Calculated properties

When Ca2NbN3 (C2/c) is calculated with DFT (PBEsol), the orientationally averaged effective hole mass (harmonic average) is 0.557 m₀, the G_H is 52.10 GPa, the Hill Young's modulus E_H is 137.2 GPa, the VRH Poisson's ratio is 0.316 and the longitudinal wave velocity of the polycrystalline aggregate is 7.005 km s⁻¹. We ran vdW-DF-cx on C₁₄H₈S₆ (P2₁/c) (at 3 GPa) and found that its orientationally averaged effective hole mass (harmonic average) is 1.776 m₀.